{"formula": "GaNiPd2", "sg": "P4/mmm", "xc": "LDA", "atomic volume [Å³/atom]": 13}
{"formula": "Na2Se", "sg": "P6_3/mmc", "xc": "PBEsol", "B0 [GPa]": 27}
{"formula": "MgAcCsS3", "sg": "P2_1/m", "xc": "r²SCAN+rVV10", "mean energy of the filled sulfur 3p states measured from the valence band edge [eV]": -1.13}
{"formula": "TaCu3Se3S", "sg": "R3m", "case": "Cu_Ta–Ta_Cu double antisite, charge: 0", "xc": "r2SCAN", "energy cost of swapping two nearby atoms [eV]": 3.34}
{"formula": "Ca6Ga2Sb", "sg": "Immm", "xc": "r2SCAN", "shortest Ga–Ga distance [Å]": 2.53, "shortest Ca–Ga distance [Å]": 3.03, "shortest Ca–Sb distance [Å]": 3.26}
{"formula": "RhCu2Al4", "sg": "R-3m", "xc": "SevenNet-l3i5 (machine-learned potential)", "E_f [eV atom⁻¹]": -0.5}
{"formula": "ilmenite NaSbO3", "xc": "a fit to the RPA's screening (on r²SCAN's bands)", "screening parameter [Å⁻¹]": 1.38}
{"formula": "Cd4TeSe3", "sg": "Pmm2", "xc": "r²SCAN+rVV10", "E_f [eV atom⁻¹]": -0.7}
{"formula": "Ba4YSbO8", "sg": "Cmmm", "xc": "r2SCAN", "remark": "has imaginary modes; without LO-TO splitting", "highest Γ-point phonon frequency [1/cm]": 744}
{"formula": "YSO", "sg": "Cm", "xc": "PBEsol", "lowest zone-center optical phonon frequency (negative if imaginary) [1/cm]": 91.41, "mean high-frequency relative permittivity": 5.815, "direction-averaged n(0)": 2.411}
{"formula": "MgCu2F8", "sg": "P2_1/c", "xc": "r2SCAN", "C46 [GPa]": 3.2}
{"formula": "Ra2PuS6", "sg": "P42/nmc", "xc": "r²SCAN+rVV10 shifted to the HSE06 gap", "calculated optical absorption onset relative to Eg [eV]": 0.01, "direct absorption edge (α = 10 μm⁻¹) [eV]": 1.76, "589 nm absorption coefficient due to k-conserving transitions [per μm]": 15, "ideal solar cell efficiency for a 0.5 μm thick absorber with direct absorption only [%]": 30.8}
{"formula": "Zn6PtRh", "sg": "Fmmm", "xc": "r2SCAN", "volume-specific absorption cross-section σ_abs/V of a small sphere in H₂O (400–700 nm) [μm²/μm³]": 17, "volume-specific absorption cross-section σ_abs/V of a small sphere in H₂O (700–1350 nm) [μm²/μm³]": 3.7}
{"formula": "scheelite VLuO4", "case": "+1.6% biaxial strain in the (001) plane, other dimensions held", "xc": "r2SCAN", "remark": "doubtful", "direction-averaged hole mass mh (harmonic mean) [m_e]": 2.252}
{"formula": "AuNi3La4", "sg": "Pmm2", "xc": "r2SCAN", "C11 [GPa]": 81.6, "C12 [GPa]": 47.2, "C13 [GPa]": 54.9, "C22 [GPa]": 83.1, "C23 [GPa]": 56.2, "C33 [GPa]": 73.2}
{"formula": "Ca3AsCl3", "sg": "Pm-3m", "case": "As vacancy", "xc": "r²SCAN+rVV10 with HSE06 band edges", "remark": "further charges may be stable", "unpaired-spin count for q = +2": 1, "unpaired-spin count for q = +1": 0.00}
{"formula": "PtCo7", "sg": "Fm-3m", "case": "dilute-limit As incorporation", "xc": "r2SCAN", "enthalpy of dissolution per As atom [eV]": 0.14, "heat of solution of arsenic at its solubility limit [eV]": 0.79, "As-induced volume change per dopant atom [Å^3]": 3.3}
{"formula": "NiMo", "sg": "P2_1/m", "xc": "r2SCAN", "EFG tensor eigenvalue Vzz for Mo [×10²¹ V/m²]": 5.03, "quadrupole asymmetry parameter for molybdenum": 0.81, "unsigned quadrupole coupling constant (QCC) of Mo [MHz]": 2.68, "highest pure quadrupole resonance frequency of molybdenum [MHz]": 0.731, "EFG tensor eigenvalue Vzz for Ni [×10²¹ V/m²]": -0.62, "quadrupole asymmetry parameter for nickel": 0.95}
{"formula": "SnGeO4", "sg": "Cmmm", "xc": "r2SCAN", "calculated direct gap Eg,dir with spin-orbit coupling included [eV]": 1.84}
{"formula": "Ga2InTlF8", "sg": "P-3m1", "xc": "r2SCAN", "hole effective mass in the ab plane [m_e]": 6.6, "hole mass parallel to the c-axis [m_e]": 3.5}
{"formula": "TeSe3O8", "sg": "Ama2", "xc": "r²SCAN+D4", "atomic volume [Å³/atom]": 15}
{"formula": "CuPt4La2Sb3", "sg": "P-4m2", "xc": "r2SCAN", "imaginary dielectric function ε2 (interband only) at 0.5 eV": 55, "imaginary dielectric function ε2 (interband only) at 0.75 eV": 36, "imaginary dielectric function ε2 (interband only) at 1 eV": 22, "imaginary dielectric function ε2 (interband only) at 1.25 eV": 19, "imaginary dielectric function ε2 (interband only) at 1.5 eV": 16, "imaginary dielectric function ε2 (interband only) at 2 eV": 16}
{"formula": "In4Co2Hf5", "sg": "Pbam", "xc": "r2SCAN", "maximum sphere-projected spin moment [Bohr magnetons]": 1.03, "avg. spin splitting (VBM − 1 eV to VBM) [eV]": 0.021, "avg. spin splitting (CBM to CBM + 1 eV) [eV]": 0.022, "energy of the lowest competing magnetic order relative to the lowest altermagnetic order [meV per magnetic atom]": -0.3}
{"formula": "Au2NaCs3As2", "sg": "Pm", "xc": "r²SCAN+rVV10", "average Cs Bader charge [e]": 0.70, "average Na Bader charge [e]": 0.81, "average Au Bader charge [e]": -0.54, "average As Bader charge [e]": -0.91}
{"formula": "In2SrS4", "sg": "Fddd", "case": "N-on-S substitution, site 32h at 0.01 0.0 0.16", "xc": "r²SCAN+rVV10 with HSE06 band edges", "FWHM at room temperature of the luminescence from electron capture by a centre of charge 0 [eV]": 0.47}
{"formula": "PtLiKBr6", "sg": "P312", "xc": "r²SCAN+rVV10", "average electron effective mass [m_e]": 4.20}
{"formula": "Pd8SbTe2", "case": "(100)-oriented film, about 7 Å thick (on the ordered crystal's own axes), with S for the outermost Te", "xc": "HSE06", "calculated energy band gap [eV]": 0.0}
{"formula": "Y4Si3", "sg": "I-43d", "case": "(110) surface plane, outermost layer a half layer of Si, subsurface YSi", "xc": "r2SCAN", "electron work function [eV]": 3.7}
{"formula": "PbLi2P2O7", "sg": "R32", "xc": "r²SCAN shifted to the HSE06 gap + SOC", "zero-frequency electronic refractive index": 1.66, "ε∞": 2.74, "real part of the complex refractive index at 589 nm": 1.68, "birefringence Δn at long wavelengths": 0.003, "birefringence at 589 nm": 0.004, "Abbe number": 38}
{"formula": "MgCN2", "sg": "R-3m", "case": "at 600 K", "xc": "r2SCAN", "third- to second-order force ratio F3/F2 in percent at classical thermal displacements": 21, "percentage of κ_lat carried by phonon coherences": 5}
{"formula": "CeLaSbBr2", "sg": "P3m1", "xc": "r²SCAN+rVV10", "net magnetic moment μ [μ_B/atom]": 0.2}
{"formula": "HfIr", "sg": "P4/mmm", "xc": "r2SCAN", "atomic volume [Å³/atom]": 17}